Computed values

Within r²SCAN+rVV10, C4H6O3 in P21/c is found to have an E above hull of 209 meV/atom, a cohesive energy of the solid of 4.64 eV/atom and a crystal density of 1.63 g/cm3.
Within HSE, a chemically disordered alloy of MgW0.65Mo0.35O4 in P2/c is found to have a bandgap calculated with spin–orbit coupling (SOC) of 4.28 eV, a calculated min. direct gap of 4.32 eV and a calculated band-gap bowing of 1.18 eV.
Li2Sc2IrPdSn2 in P-4m2 was studied in r²SCAN, where its maximum ρλ over the transport axes equals 26.3 ×10⁻¹⁶ Ω m².
Substitutional La on the Hf site in 1T-HfTe2 in P-3m1 (1 in 9) was studied in HSE06+D3(BJ), where its N(E) within ~0.4 eV of E_F equals 0.159 states/eV per atom.
Tb2BaTe4 (001) in Pnma was studied in r²SCAN, where its surface energy σ equals 0.5 J/m².
ScPtF6 in P-1 was studied in r²SCAN, where its G-modulus equals 20.2 GPa, its E equals 47.5 GPa, its Poisson's ratio ν equals 0.17, its crystal density equals 5.31 g/cm3, its bulk modulus B equals 20.2 GPa and its elastic anisotropy index Aᵁ equals 6.6.
Ga4Sc3 in I4/mmm was studied in r²SCAN, where its unscreened Drude plasma energy equals 4.30 eV, its lowest bare plasma energy over all polarisations equals 4.20 eV, its lowest volume plasmon energy E_p equals 14.21 eV, its solar absorptance of an opaque sample equals 45 %, its visible light transmittance of a 10 nm film equals 30 % and its width of the photon-energy range with hyperbolic dispersion equals 0.00 eV.
Within r²SCAN, NbTiZrSb in I4/mmm is found to have a N(E) within ~0.4 eV of E_F of 0.710 states/eV per atom, a G_VRH of 63.85 GPa, a Hill-averaged Young's modulus of 164.1 GPa, a mixing enthalpy with respect to P4/mmm Ti2NbSb and P4/mmm Zr2NbSb of 35.67 meV/atom, a ν_VRH of 0.285 and a speed of sound (longitudinal, polycrystalline) of 5.334 km s⁻¹.
Al2InCa5 (110) in I4/mcm (terminated by 2 Ca over Ca2In2) was studied in r²SCAN, where its vacuum work function equals 3.0 eV.
Nb2Mg2O7 in C2/m was studied in r²SCAN, where its ΔH_f equals -2.9 eV/atom.
Within r²SCAN, CeHgV2O8 in I-4m2 is found to have a bulk elastic modulus of 131 GPa.
Within r²SCAN, Cd6PbO8 in Fm-3m is found to have a shortest Pb–O distance of 2.18 Å and a shortest Cd–O distance of 2.36 Å.
ScY2Mg3 in P4/mmm was studied in GGA-PBEsol, where its bulk elastic modulus equals 46 GPa.
Bi2GeS4 (100) in Pnma (terminated by S over Ge) was studied in r²SCAN+rVV10, where its vertical relaxation of surface sulfur (negative towards the centre of the slab) equals 0.10 Å.
Within r²SCAN+rVV10 with HSE06 band edges, Cu3VSe4(100) (P-43m) covered by LiF(100) (Fm-3m) is found to have a barrier height for holes going from LiF to Cu3VSe4 of -4.81 eV and a barrier height for electrons going from Cu3VSe4 to LiF of 5.34 eV.
Within r²SCAN, Al4Mo3Ge2 in C2 is found to have a G-modulus of 102 GPa, an E of 254 GPa, a Poisson's ratio ν of 0.25, a crystal density of 6.65 g/cm3, a bulk modulus B of 168 GPa and an elastic anisotropy index Aᵁ of 0.58.
Within HSE06 + SOC, hole-type charge carriers in Pt3ZnO6 in Cmmm is found to have a Seebeck coefficient (1e+18 cm⁻³ doping, 900 K) of 637 μV K⁻¹, a Seebeck coefficient (1e+19 cm⁻³ doping, 900 K) of 528 μV K⁻¹, a Seebeck coefficient (1e+20 cm⁻³ doping, 900 K) of 329 μV K⁻¹ and a Seebeck coefficient (1e+21 cm⁻³ doping, 900 K) of 118 μV K⁻¹.
Within r²SCAN+rVV10 with HSE06 band edges, TbNiSb(110) (F-43m) covered by ZnGeAs2(110) (I-42d) (remark: 4f levels left out) is found to have a barrier height for holes going from ZnGeAs2 to TbNiSb of -0.160 eV and a barrier height for electrons going from TbNiSb to ZnGeAs2 of 0.414 eV.
Electrons in AuAlTe in C2/m was studied in r²SCAN + SOC (remark: The undoped crystal's own electrons and holes change the coefficient by 10 μV/K or more up to 10²¹ per cm³ at 300 K, up to 10²¹ at 600 K and up to 10²¹ at 900 K, and the second set's often at heavier doping and lower temperature too. Those values hang on the overlap, and on giving electrons and holes the same relaxation time. r2SCAN can close a real gap. HSE06 gives these bands no gap), where its Seebeck coefficient (1e+18 cm⁻³ doping, 900 K) equals -13 μV K⁻¹, its Seebeck coefficient (1e+19 cm⁻³ doping, 900 K) equals -14 μV K⁻¹, its Seebeck coefficient (1e+20 cm⁻³ doping, 900 K) equals -24 μV K⁻¹ and its Seebeck coefficient (1e+21 cm⁻³ doping, 900 K) equals -65 μV K⁻¹.
Bi2Ge4O11 in P4_2/m was studied in r²SCAN, where its ΔH_f equals -1.6 eV/atom.
Within r²SCAN, BaInSn in P3m1 is found to have a Fermi-level density of states of 0.42 per eV per atom.
Within r²SCAN, BiCdLiF6 in P3 is found to have a calculated E_gap of 5.0 eV.
Al2RhPt in I4/mmm was studied in GGA-PBEsol (remark: without LO-TO splitting), where its ω_max(Γ) equals 340 cm⁻¹.
Within r²SCAN, AlGa4Rh5 in P4/mmm is found to have a C11 of 314 GPa, a C12 of 161 GPa, a C13 of 161 GPa, a C33 of 313 GPa, a C44 of 88.3 GPa and a C66 of 91.1 GPa.